[DFT-r2SCAN] SmPdZn (space group P-62m): superconducting transition temperature for μ* = 0.10 without 4f moments = 3.5 K, superconducting transition temperature for μ* = 0.16 without 4f moments = 1.8 K
[DFT-r2SCAN] PrPtSn (space group Pnma): superconducting transition temperature for μ* = 0.10 without 4f moments = 1.2 K, superconducting transition temperature for μ* = 0.16 without 4f moments = 0.35 K